## TiCuAl₂ (No. 123)
PET-MAD-S 1.6 (machine-learned potential) results
remark: without LO-TO splitting
highest phonon wavenumber at q = 0 (without LO–TO splitting): 296 1/cm